tetragonal Ag6SiO4(SeO4) (I41/amd, No. 141), boron at the silicon position (B_Si), Δμ from equilibrium with the host's decomposition products | r²SCAN with HSE06 band edges | formation energy E_f of the defect with charge -1 for a Fermi level at the top of the valence band 1.32 eV
CdBeS2 (Pna21), Cd vacancy, in the growth that favours it most | r²SCAN with HSE06 band edges (remark: further charges may be stable) | formation energy E_f of the defect with charge +4 for a Fermi level at the top of the valence band 1.26 eV | formation energy E_f of the defect with charge +2 for a Fermi level at the top of the valence band 0.80 eV | formation energy E_f of the defect with charge +1 for a Fermi level at the top of the valence band 1.65 eV | formation energy E_f of the defect with charge 0 for a Fermi level at the top of the valence band 2.48 eV | formation energy E_f of the defect with charge -1 for a Fermi level at the top of the valence band 3.29 eV | formation energy E_f of the defect with charge -2 for a Fermi level at the top of the valence band 4.67 eV
bytízite (Cu3SbSe3), antimony-on-copper antisite defect (Sb_Cu), 4c site at fractional coordinates (0.21, 0.25, 0.05), growth optimized for forming this defect | r²SCAN with HSE06 band edges (remark: further charges may be stable) | formation energy E_f of the defect with charge +2 for a Fermi level at the top of the valence band 0.62 eV | formation energy E_f of the defect with charge +1 for a Fermi level at the top of the valence band 1.21 eV | formation energy E_f of the defect with charge 0 for a Fermi level at the top of the valence band 1.71 eV | formation energy E_f of the defect with charge -1 for a Fermi level at the top of the valence band 2.70 eV | formation energy E_f of the defect with charge -2 for a Fermi level at the top of the valence band 3.99 eV | formation energy E_f of the defect with charge -3 for a Fermi level at the top of the valence band 5.35 eV
orthorhombic Cs3AsS4 (Pnma, No. 62), barium at the cesium position (Ba_Cs), Wyckoff position 8d at (0.04, 0.54, 0.3), chemical potential limit that minimizes the defect formation energy | r²SCAN+rVV10 with HSE06 band edges (remark: further charges may be stable) | formation energy E_f of the defect with charge +1 for a Fermi level at the top of the valence band -1.40 eV
alpha-Bi2O2(SeO3) (Aem2, No. 39), magnesium at the bismuth position (Mg_Bi), 4c site at fractional coordinates (0.38, 0.25, 0.47), growth optimized for forming this defect | r²SCAN+rVV10 with HSE06 band edges (remark: further charges may be stable) | formation energy E_f of the defect with charge 0 for a Fermi level at the top of the valence band 1.93 eV | formation energy E_f of the defect with charge -1 for a Fermi level at the top of the valence band 2.64 eV
orthorhombic Mg2GaPN4 (Pmn21, No. 31), gallium-site vacancy (V_Ga), under the most favorable growth conditions for the defect | r²SCAN with HSE06 band edges | formation energy E_f of the defect with charge +3 for a Fermi level at the top of the valence band 5.12 eV | formation energy E_f of the defect with charge +2 for a Fermi level at the top of the valence band 5.37 eV | formation energy E_f of the defect with charge -2 for a Fermi level at the top of the valence band 9.46 eV | formation energy E_f of the defect with charge -3 for a Fermi level at the top of the valence band 11.93 eV
delafossite CuScO2 (R-3m, No. 166), interstitial oxygen (O_i), under the most favorable growth conditions for the defect | r²SCAN with HSE06 band edges | formation energy E_f of the defect with charge +1 for a Fermi level at the top of the valence band 0.46 eV | formation energy E_f of the defect with charge 0 for a Fermi level at the top of the valence band 1.11 eV | formation energy E_f of the defect with charge -1 for a Fermi level at the top of the valence band 2.87 eV | formation energy E_f of the defect with charge -2 for a Fermi level at the top of the valence band 5.16 eV
CdZn4Se5 (I-4m2), N on Se's site, site 4f at 0 0.5 0.65, in the growth that favours it most | r²SCAN with HSE06 band edges | formation energy E_f of the defect with charge +1 for a Fermi level at the top of the valence band 3.48 eV | formation energy E_f of the defect with charge 0 for a Fermi level at the top of the valence band 3.06 eV | formation energy E_f of the defect with charge -1 for a Fermi level at the top of the valence band 3.14 eV
Sr3As4 (Fdd2), As vacancy, site 16b at 0.09 0.33 0.48, in the growth that favours it most | r²SCAN+rVV10 with HSE06 band edges (remark: further charges may be stable) | formation energy E_f of the defect with charge +1 for a Fermi level at the top of the valence band 0.50 eV | formation energy E_f of the defect with charge 0 for a Fermi level at the top of the valence band 1.62 eV
monoclinic WO3 (P21/c, No. 14), chlorine at the oxygen position (Cl_O), Wyckoff 4e, fractional coordinates (0.22, 0.04, 0.51), defect formation energy minimized over allowed chemical potentials | r²SCAN with HSE06 band edges (remark: further charges may be stable) | formation energy E_f of the defect with charge +1 for a Fermi level at the top of the valence band -1.51 eV
B-Ta2O5, chromium at the tantalum position (Cr_Ta), under the most favorable growth conditions for the defect | r²SCAN with HSE06 band edges | formation energy E_f of the defect with charge +1 for a Fermi level at the top of the valence band 0.05 eV | formation energy E_f of the defect with charge 0 for a Fermi level at the top of the valence band 1.64 eV | formation energy E_f of the defect with charge -1 for a Fermi level at the top of the valence band 3.68 eV | formation energy E_f of the defect with charge -2 for a Fermi level at the top of the valence band 5.94 eV
monoclinic Hf3O3N2 (Cm, No. 8), nitrogen-site vacancy (V_N), 2a site (0.16, 0, 0.51), most favorable growth conditions for the defect | r²SCAN with HSE06 band edges (remark: further charges may be stable) | formation energy E_f of the defect with charge +3 for a Fermi level at the top of the valence band -4.32 eV | formation energy E_f of the defect with charge +2 for a Fermi level at the top of the valence band -2.73 eV | formation energy E_f of the defect with charge +1 for a Fermi level at the top of the valence band -0.61 eV | formation energy E_f of the defect with charge 0 for a Fermi level at the top of the valence band 3.25 eV | formation energy E_f of the defect with charge -1 for a Fermi level at the top of the valence band 7.14 eV | formation energy E_f of the defect with charge -2 for a Fermi level at the top of the valence band 11.35 eV
tetragonal Ca4GeP4 (P42/nmc, No. 137), chromium at the germanium position (Cr_Ge), under the most favorable growth conditions for the defect | r²SCAN with HSE06 band edges (remark: further charges may be stable) | formation energy E_f of the defect with charge +2 for a Fermi level at the top of the valence band -0.17 eV | formation energy E_f of the defect with charge +1 for a Fermi level at the top of the valence band -0.20 eV | formation energy E_f of the defect with charge 0 for a Fermi level at the top of the valence band 0.17 eV
RhSbS3 (Pnma), interstitial H, in the growth that favours it most | r²SCAN with HSE06 band edges | formation energy E_f of the defect with charge +1 for a Fermi level at the top of the valence band 0.47 eV | formation energy E_f of the defect with charge -1 for a Fermi level at the top of the valence band 2.62 eV
Bi2OS2 (P4/nmm), Ho on Bi's site, site 2c at 0.25 0.25 0.09, in the growth that favours it most | r²SCAN+rVV10 with HSE06 band edges | formation energy E_f of the defect with charge 0 for a Fermi level at the top of the valence band 0.47 eV
monoclinic Bi2WO4(TeO3)2 (C2/c, No. 15), interstitial hydrogen (H_i), under the most favorable growth conditions for the defect | r²SCAN+rVV10 with HSE06 band edges (remark: further charges may be stable) | formation energy E_f of the defect with charge +1 for a Fermi level at the top of the valence band -1.50 eV | formation energy E_f of the defect with charge -1 for a Fermi level at the top of the valence band 4.77 eV
orthorhombic ordered Hg0.5Zn0.5Se (Pna21, No. 33), selenium-on-mercury antisite defect (Se_Hg), under the most favorable growth conditions for the defect | r²SCAN+rVV10 with HSE06 band edges | formation energy E_f of the defect with charge +2 for a Fermi level at the top of the valence band 0.99 eV | formation energy E_f of the defect with charge +1 for a Fermi level at the top of the valence band 1.08 eV | formation energy E_f of the defect with charge 0 for a Fermi level at the top of the valence band 1.30 eV | formation energy E_f of the defect with charge -1 for a Fermi level at the top of the valence band 2.67 eV | formation energy E_f of the defect with charge -2 for a Fermi level at the top of the valence band 3.82 eV
cubic Mg2C (Fm-3m, No. 225), zinc at the magnesium position (Zn_Mg), under the most favorable growth conditions for the defect | r²SCAN with HSE06 band edges | formation energy E_f of the defect with charge 0 for a Fermi level at the top of the valence band 0.79 eV
monoclinic LiCuCO3 (P21/c, No. 14), interstitial copper (Cu_i), under the most favorable growth conditions for the defect | r²SCAN with HSE06 band edges (remark: further charges may be stable) | formation energy E_f of the defect with charge +1 for a Fermi level at the top of the valence band 1.48 eV | formation energy E_f of the defect with charge 0 for a Fermi level at the top of the valence band 3.65 eV | formation energy E_f of the defect with charge -1 for a Fermi level at the top of the valence band 5.08 eV
MgCd2ZnSe4 (I-4), Zn on Mg's site, in the growth that favours it most | r²SCAN+rVV10 with HSE06 band edges | formation energy E_f of the defect with charge +2 for a Fermi level at the top of the valence band 0.69 eV | formation energy E_f of the defect with charge 0 for a Fermi level at the top of the valence band -0.01 eV
InSiSe3 (C2/m), S on Se's site, site 4i at 0.31 0 0.39, in the growth that favours it most | r²SCAN+rVV10 with HSE06 band edges | formation energy E_f of the defect with charge +2 for a Fermi level at the top of the valence band 0.15 eV | formation energy E_f of the defect with charge 0 for a Fermi level at the top of the valence band 0.08 eV
trigonal RbMgAsI6 (P312, No. 149), iodine-site vacancy (V_I), Δμ from equilibrium with the host's decomposition products | r²SCAN+rVV10 with HSE06 band edges | formation energy E_f of the defect with charge +1 for a Fermi level at the top of the valence band -0.39 eV | formation energy E_f of the defect with charge 0 for a Fermi level at the top of the valence band 1.16 eV | formation energy E_f of the defect with charge -1 for a Fermi level at the top of the valence band 3.46 eV
orthorhombic RbGe3As3 (Pnma, No. 62), oxygen at the arsenic position (O_As), 4c site at fractional coordinates (0.12, 0.25, 0.42), growth optimized for forming this defect | r²SCAN+rVV10 with HSE06 band edges (remark: further charges may be stable) | formation energy E_f of the defect with charge +1 for a Fermi level at the top of the valence band 1.10 eV | formation energy E_f of the defect with charge 0 for a Fermi level at the top of the valence band 1.67 eV | formation energy E_f of the defect with charge -1 for a Fermi level at the top of the valence band 2.23 eV
rhombohedral GeSb2Te4 (R3m, No. 160), germanium-site vacancy (V_Ge), under the most favorable growth conditions for the defect | r²SCAN+rVV10 with HSE06 band edges (remark: further charges may be stable) | formation energy E_f of the defect with charge 0 for a Fermi level at the top of the valence band 0.47 eV | formation energy E_f of the defect with charge -1 for a Fermi level at the top of the valence band 0.47 eV | formation energy E_f of the defect with charge -2 for a Fermi level at the top of the valence band 0.47 eV
monoclinic PdGeS3 (C2/m, No. 12), interstitial hydrogen (H_i), under the most favorable growth conditions for the defect | r²SCAN+rVV10 with HSE06 band edges | formation energy E_f of the defect with charge +1 for a Fermi level at the top of the valence band -0.03 eV | formation energy E_f of the defect with charge -1 for a Fermi level at the top of the valence band 3.75 eV
triclinic YCuW2O8 (P-1, No. 2), nitrogen at the oxygen position (N_O), 2i, frac. coords. 0.46 0.3 0.52, growth conditions minimizing the defect's E_form | r²SCAN with HSE06 band edges (remark: further charges may be stable) | formation energy E_f of the defect with charge 0 for a Fermi level at the top of the valence band 3.12 eV | formation energy E_f of the defect with charge -1 for a Fermi level at the top of the valence band 3.70 eV
triclinic C20H14O2 (P-1, No. 2), fluorine at the oxygen position (F_O), Δμ from equilibrium with the host's decomposition products | r²SCAN+rVV10 with HSE06 band edges (remark: further charges may be stable) | formation energy E_f of the defect with charge +1 for a Fermi level at the top of the valence band -0.49 eV | formation energy E_f of the defect with charge 0 for a Fermi level at the top of the valence band 0.86 eV | formation energy E_f of the defect with charge -1 for a Fermi level at the top of the valence band 5.08 eV
triclinic CaGeO3 (P-1, No. 2), nitrogen at the oxygen position (N_O), 2i, frac. coords. 0.2 0.98 0.38, growth conditions minimizing the defect's E_form | r²SCAN with HSE06 band edges (remark: further charges may be stable) | formation energy E_f of the defect with charge 0 for a Fermi level at the top of the valence band 2.71 eV | formation energy E_f of the defect with charge -1 for a Fermi level at the top of the valence band 5.06 eV
Rb2Cd(SeO3)2 (R-3m), Pm on Cd's site, in the growth that favours it most | r²SCAN with HSE06 band edges | formation energy E_f of the defect with charge +1 for a Fermi level at the top of the valence band -2.10 eV | formation energy E_f of the defect with charge -1 for a Fermi level at the top of the valence band 6.55 eV
Cu3NbSe2S2 (Cmm2), W on Nb's site, in the growth that favours it most | r²SCAN with HSE06 band edges (remark: further charges may be stable) | formation energy E_f of the defect with charge +1 for a Fermi level at the top of the valence band -0.69 eV | formation energy E_f of the defect with charge -1 for a Fermi level at the top of the valence band 3.13 eV
3R-MoTe2, iodine at the tellurium position (I_Te), 3a site (0, 0, 0.42), most favorable growth conditions for the defect | r²SCAN+rVV10 with HSE06 band edges (remark: further charges may be stable) | formation energy E_f of the defect with charge +1 for a Fermi level at the top of the valence band 0.92 eV | formation energy E_f of the defect with charge 0 for a Fermi level at the top of the valence band 2.01 eV
majindeite (Mg2Mo3O8), molybdenum-site vacancy (V_Mo), under the most favorable growth conditions for the defect | r²SCAN with HSE06 band edges (remark: further charges may be stable) | formation energy E_f of the defect with charge 0 for a Fermi level at the top of the valence band 2.70 eV